DFT results

srebrodolskite (Ca2Fe2O5) by r²SCAN+U -> Ca a-axis RMS displacement at 298 K 0.101 angstrom, √⟨u_b²⟩ of Ca at 298 K 0.078 angstrom, u_rms,∥c(Ca, 298 K) 0.084 angstrom, Fe a-axis RMS displacement at 298 K 0.068 angstrom, √⟨u_b²⟩ of Fe at 298 K 0.078 angstrom, u_rms,∥c(Fe, 298 K) 0.068 angstrom
rhombohedral Ba8Te4Se3S (R-3m, rhombohedral) by r²SCAN+rVV10 -> u_rms,∥c(Ba, 298 K) 0.109 angstrom, r.m.s. amplitude of thermal vibration of Ba transverse to the c-axis at T = 298 K 0.109 angstrom, u_rms,∥c(Te, 298 K) 0.108 angstrom, r.m.s. amplitude of thermal vibration of Te transverse to the c-axis at T = 298 K 0.111 angstrom, u_rms,∥c(Se, 298 K) 0.112 angstrom, r.m.s. amplitude of thermal vibration of Se transverse to the c-axis at T = 298 K 0.110 angstrom